Computed values

Zr4PtCu (I422); EAM (force field); cell volume V (12 atoms): 235.0 Å³